compound & symmetry & theory & result \\
\hline
SrPd4Si4 & P42/nmc & r2SCAN & interband ε$_2$ at 3 eV 12; interband ε$_2$ at 5 eV 6.1 \\
In$_6$Ag$_6$Sr & Immm, No. 71 & r2SCAN & interband ε$_2$ at 3 eV 9.2; interband ε$_2$ at 5 eV 3.1 \\
ZrIr4Zn2Ga & P4/mmm & r2SCAN & interband ε$_2$ at 3 eV 17; interband ε$_2$ at 5 eV 10 \\
Sr2Ir2InSi & P4mm & r2SCAN & interband ε$_2$ at 3 eV 9.1; interband ε$_2$ at 5 eV 4.6 \\
Ir$_4$RhY$_2$B$_4$ & Fmmm, No. 69 & r2SCAN & interband ε$_2$ at 0.5 eV 23; interband ε$_2$ at 0.75 eV 13; interband ε$_2$ at 1 eV 23; interband ε$_2$ at 1.25 eV 27; interband ε$_2$ at 1.5 eV 24; interband ε$_2$ at 2 eV 19 \\
Zn$_3$Sc$_2$Ca & P4/mmm, No. 123 & r2SCAN & interband ε$_2$ at 3 eV 11; interband ε$_2$ at 5 eV 5.8 \\
SnCaSb & P4/nmm, No. 129 & r2SCAN+rVV10 & interband ε$_2$ at 3 eV 11; interband ε$_2$ at 5 eV 7.4 \\
Ga$_2$FeNb$_6$ & P$\bar{6}$2m, No. 189 & r2SCAN & interband ε$_2$ at 0.5 eV 68; interband ε$_2$ at 0.75 eV 68; interband ε$_2$ at 1 eV 41; interband ε$_2$ at 1.25 eV 35; interband ε$_2$ at 1.5 eV 35; interband ε$_2$ at 2 eV 25 \\
ZnV$_5$ & Cmmm, No. 65 & r2SCAN & interband ε$_2$ at 3 eV 20; interband ε$_2$ at 5 eV 8.1 \\
AlFeMn$_2$ & Pmmm, No. 47 & r2SCAN & interband ε$_2$ at 0.5 eV 78; interband ε$_2$ at 0.75 eV 54; interband ε$_2$ at 1 eV 39; interband ε$_2$ at 1.25 eV 36; interband ε$_2$ at 1.5 eV 35; interband ε$_2$ at 2 eV 22 \\
AgMgBa & P$\bar{6}$2m, No. 189 & r2SCAN & interband ε$_2$ at 3 eV 6.1; interband ε$_2$ at 5 eV 2.8 \\
GaInSrBa & Amm2, No. 38 & r2SCAN & interband ε$_2$ at 0.5 eV 28; interband ε$_2$ at 0.75 eV 25; interband ε$_2$ at 1 eV 17; interband ε$_2$ at 1.25 eV 17; interband ε$_2$ at 1.5 eV 19; interband ε$_2$ at 2 eV 15 \\